Computed values

Task: estimate the PBEsol+DMFT result for Os4FeGa5 in P4/mmm, no. 123.
Answer: Sommerfeld coefficient γ 28.74 mJ/(mol K²)

Q: What does r²SCAN+rVV10 give for Ce2BiN in P4/nmm, no. 129?
A: The formation energy relative to the convex hull is 0.0 meV atom⁻¹, the cohesion energy is 5.46 eV per atom, the N(EF) is 0.61 per eV per atom, the bare electronic specific heat coefficient γ is 5.72 mJ/(mol K²), the mass per unit volume is 8.08 g cm⁻³ and the heat of formation with spin-orbit effects included is -1.437 eV per atom.

In experiments on Cu2GeSe3 (Imm2), the density is 5.57 g/cm³.
Task: estimate the r²SCAN result for orthorhombic Cu2GeSe3 in Imm2.
Answer: formation energy relative to the convex hull 12 meV atom⁻¹, cohesion energy 3.50 eV per atom, N(EF) 0.12 per eV per atom, bare electronic specific heat coefficient γ 1.68 mJ/(mol K²) and mass per unit volume 5.60 g cm⁻³

Task: estimate the r²SCAN result for Sc2Ir12B7 in P-6, no. 174.
Answer: formation energy relative to the convex hull 72 meV atom⁻¹, cohesion energy 6.97 eV per atom, N(EF) 0.37 per eV per atom, bare electronic specific heat coefficient γ 18.1 mJ/(mol K²), mass per unit volume 15.8 g cm⁻³ and heat of formation with spin-orbit effects included -0.436 eV per atom

Task: estimate the r²SCAN result for Sc4Ir7Si6 in Im-3m, no. 229.
Answer: mass-specific heat capacity at 300 K 0.231 J g⁻¹ K⁻¹ and electronic specific heat Cel 5 J/(mol K)

Q: What does r²SCAN give for MnAu3Zn2 in P4/mmm, no. 123?
A: The formation energy relative to the convex hull is 10 meV atom⁻¹, the cohesion energy is 3.00 eV per atom, the N(EF) is 0.29 per eV per atom, the bare electronic specific heat coefficient γ is 4.08 mJ/(mol K²), the mass per unit volume is 13.49 g cm⁻³ and the heat of formation with spin-orbit effects included is -0.268 eV per atom.

Q: What does r²SCAN give for SrTiNiP2 in I-4m2?
A: The formation energy relative to the convex hull is 46 meV atom⁻¹, the cohesion energy is 4.71 eV per atom, the N(EF) is 0.10 per eV per atom, the bare electronic specific heat coefficient γ is 1.15 mJ/(mol K²) and the mass per unit volume is 4.53 g cm⁻³.

Task: estimate the r²SCAN result for SrRhAl4Si2 in P4/mmm, no. 123.
Answer: lowest optical-branch frequency at the BZ center (negative for an imaginary mode) 102.6 cm⁻¹, average linear thermal expansion coefficient at 300 K 10.47 ×10⁻⁶ K⁻¹, Gruneisen gamma at 300 K 1.485, isobaric heat capacity at 300 K 181.52 J/(mol K) and absolute entropy at 298.15 K 204.56 J/(mol K)

Q: What does PBEsol+DMFT give for RhCo in P4/mmm, no. 123?
A: The Sommerfeld coefficient γ is 27.26 mJ/(mol K²).

Task: estimate the r²SCAN result for Sr2MgRh4Ge3 in P-4m2.
Answer: formation energy relative to the convex hull 17 meV atom⁻¹, cohesion energy 4.61 eV per atom, N(EF) 0.39 per eV per atom, bare electronic specific heat coefficient γ 9.1 mJ/(mol K²) and mass per unit volume 7.27 g cm⁻³

Task: estimate the PBEsol+DMFT result for Ru3Rh2Co2 in R-3m, no. 166.
Answer: Sommerfeld coefficient γ 41.307 mJ/(mol K²)

Task: estimate the PBEsol+DMFT result for Zr2Fe3W in R-3m, no. 166.
Answer: Sommerfeld coefficient γ 51.990 mJ/(mol K²)